Simulation summary

Mg2Gd in Fd-3m / SevenNet-0 (machine-learned potential) / cell volume 633.9 Å³ / number of formula units Z 8 / volume per atom 26.41 Å³